Calculated properties

According to DFT-r2SCAN, Ag2NiCr2S6 [C2/m, #12] has a b-axis hole mass m_h,b of 0.85 m_e, a hole eff. mass (8° from bc-plane normal) of 2.0 m_e and an effective mass of holes at 8° to the c-axis of 3.3 m_e. According to DFT-r2SCAN, distrontium stannate [P42/ncm, #138] has a m_h (∥ ab) of 6.9 m_e and a c-axis hole mass m_h,c of 3.2 m_e. At the DFT-r2SCAN level, Ca4BiAsO [I4mm, #107] shows a m_h (∥ ab) of 0.30 m_e and a c-axis hole mass m_h,c of 1.7 m_e. According to DFT-r2SCAN, Rb2Mg2O3 [P21/c, #14] has a m_h* at 8° from [101] of 5.5 m_e, a m_h* at 15° from [10−1] of 16 m_e and a b-axis hole mass m_h,b of 17 m_e. At the DFT-r2SCAN level, YBi2O4Br [P4/mmm, #123] shows a m_h (∥ ab) of 1.0 m_e and a c-axis hole mass m_h,c of 0.89 m_e. According to r²SCAN+rVV10, C18H15ClN2 [P-1] has a m_h* at 17° from [01−1] of 2.0 m_e, a m_h* at 13° from [1−1−1] of 9.6 m_e and a m_h* at 22° from [110] of 40 m_e. According to r²SCAN+U, MgMnV2O6 [Cm] has a b-axis hole mass m_h,b of 10 m_e and an effective mass of holes at 3° to the c-axis of 15 m_e. At the r²SCAN+U level, CdMnO2Cl [P21/m, #11] shows a b-axis hole mass m_h,b of 0.63 m_e. At the r²SCAN+rVV10 level, meyerhofferite (CaB3O3(OH)5·H2O) shows a m_h* at 23° from [110] of 16 m_e, a m_h* at 11° from [011] of 20 m_e and a m_h* at 9° from [1−11] of 40 m_e. At the DFT-r2SCAN level, CuBeP [P4/nmm, #129] shows a m_h (∥ ab) of 0.23 m_e and a c-axis hole mass m_h,c of 0.21 m_e. According to r²SCAN+rVV10, Rb3Ac2UTe6 [C2/m, #12] has an effective mass of holes in the a direction of 18 m_e and a b-axis hole mass m_h,b of 18 m_e. According to r²SCAN+U, Cs3MnF6 [I4/mmm, #139] has a m_h (∥ ab) of 17 m_e and a c-axis hole mass m_h,c of 1.0 m_e. According to DFT-r2SCAN, Cs6Bi4O9 [P-1, #2] has an effective mass of holes at 2° to the a-axis of 9.2 m_e. At the DFT-r2SCAN level, RbAlTiO4 [Pna21, #33] shows an effective mass of holes in the a direction of 3.0 m_e, a b-axis hole mass m_h,b of 19 m_e and a c-axis hole mass m_h,c of 45 m_e. At the DFT-r2SCAN level, Bi5TiNbWO15 [C2, #5] shows a c-axis hole mass m_h,c of 1.6 m_e and a b-axis hole mass m_h,b of 4.4 m_e. At the DFT-r2SCAN level, K2LiIrH6 [P-3m1, #164] shows a m_h (∥ ab) of 50 m_e and a c-axis hole mass m_h,c of 27 m_e.